When Y2Ru5B4 in #69 is calculated with DFT (r2SCAN), the unscreened plasma energy of free electrons is 3.24 eV, the least unscreened plasma energy over polarisations is 2.71 eV, the lowest plasmon is 19.66 eV, the sunlight absorbed by an opaque piece is 43 %, the daylight through a 10 nm film is 34 % and the width of hyperbolic range is 0.00 eV.